Calculations on Ta2W5Mo5 (space group C2/m) with DFT-r2SCAN yield a states at Fermi level with spin-orbit coupling of 0.42 per eV per atom.
Calculations on YSc2MgCu4 (space group R-3m) with DFT-r2SCAN yield a states at the Fermi level per eV per atom of its element (Y 4d) of 0.79, a states at the Fermi level per eV per atom of its element (Sc 3d) of 1.05 and a states at the Fermi level per eV per atom of its element (Cu 3d) of 0.091.
In experiments on unstrained YGe2 (Cc (tetragonal), I41/amd), the band gap is 0 eV (a metal, no gap). With DFT-HSE06, we obtain for YGe2 (space group No. 141) (ε_biax = +2% in the (001) plane) a computed band gap of 0.00 eV.
With DFT (LDA), we obtain for Ti5Co4Al (space group No. 123) (remark: doubtful: it relaxed to a cell whose proportions differ from the given one's by over 8%) a volume of 12.9 Å³/atom.
With r²SCAN+rVV10, we obtain for SrFeZnP (space group No. 129) a plasma frequency of 4.05 eV, a rms Fermi velocity of 5.38 ×10⁵ m/s, a resistivity times mean free path of 20.7 ×10⁻¹⁶ Ω m², a lowest plasma frequency of 1.44 eV, a highest plasma frequency of 4.85 eV and a resistivity times mean free path along best axis of 15.4 ×10⁻¹⁶ Ω m².
With DFT-r2SCAN, we obtain for Sc5Ni2 (space group C2/c) a permittivity at 633 nm (ε1) of -1.5 and a permittivity at 633 nm (ε2) of 19.
Calculations on CdZnTe2 (001) [zincblende (100)] grown on LiBr (100) with r²SCAN+rVV10 yield a work of separation of 0.212 J/m², a shortest distance across of 2.98 Å and an interface dipole of 0.279 eV.
Calculations on LaNiF5 (space group No. 15) with r²SCAN+U yield an elastic constant (C11) of 189 GPa, an elastic constant (C12) of 36.8 GPa, an elastic constant (C13) of 69.0 GPa, an elastic constant (C22) of 126 GPa, an elastic constant (C23) of 62.3 GPa and an elastic constant (C33) of 114 GPa.
Calculations on Ni6RhIr (space group P-6m2) with DFT-r2SCAN yield a formation energy of 0.03 eV/atom.
With DFT-r2SCAN, we obtain for Nb6VRh (space group No. 200) a states at the Fermi level of 1.01 per eV per atom.
Calculations on TiGa2Al (space group No. 119) with DFT-r2SCAN yield a mean interband ε2 from 800 to 2500 nm of 15.
Calculations on the Pb_Nb defect in C15 NbCo2 (space group No. 227) (1 of 8 replaced) with rSCAN yield a density of states within about 0.4 eV of the Fermi level of 1.393 states/eV per atom.